According to r²SCAN+rVV10, BiLaO₄Zn (space group P2₁2₁2₁) has a ρ of 7.44 g/cm3, an energy above the lowest-energy combination of other phases of 48 meV atom⁻¹ and an energy of cohesion of 5.11 eV/atom.
At the HSE06 level, Zn on Ga's site next to a vacancy of N in wurtzite GaN (space group P63mc) shows a transition level (2+/0) above Ev of 0.90 eV and a transition level (2+/0) below Ec of 2.30 eV.
According to r²SCAN, Ca₂PRh (space group Amm2) has a resistivity × MFP, worst axis of 97.4 ×10⁻¹⁶ Ω m².
According to r²SCAN, Ca₂Ge₄PdZn₃ (space group P4̄m2) has an average partial charge on calcium by Bader partitioning of 1.42 e, an average partial charge on palladium by Bader partitioning of -0.68 e, an average partial charge on zinc by Bader partitioning of 0.01 e and an average partial charge on germanium by Bader partitioning of -0.55 e.
According to HSE06+SOC, MoNiP₂ (space group P6₃/mmc) has an intrinsic Seebeck coefficient along the a axis at 300 K of -4 uV/K, an intrinsic Seebeck coefficient along the a axis at 600 K of -11 uV/K, an intrinsic Seebeck coefficient along the a axis at 900 K of -18 uV/K, a thermoelectric power of the undoped crystal parallel to the c axis at 300 K of 9 uV/K, a thermoelectric power of the undoped crystal parallel to the c axis at 600 K of 16 uV/K and a thermoelectric power of the undoped crystal parallel to the c axis at 900 K of 24 uV/K.
According to r²SCAN, Ni₁₂Si₇Y₂ (space group P6̄) has a Bader volume averaged over Y sites of 13.7 Å^3, a Bader volume averaged over Ni sites of 12.4 Å^3 and a Bader volume averaged over Si sites of 12.6 Å^3.
At the r²SCAN shifted to the HSE06 gap level, Cu₂HgS₃SiTe (space group Cm) shows a theoretical E_onset − Eg of 0.09 eV, an E_onset (direct absorption, α = 10/μm) of 2.33 eV, a coefficient of direct absorption for 589 nm light of 7.9 per μm and an ideal solar conversion efficiency of a 0.5 micron thick PV cell without phonon-assisted absorption of 29.7 %.
According to r²SCAN, Rb3KMg2F9 (space group P-3m1) has a theoretical Eg (insulating spin channel) of 7.87 eV.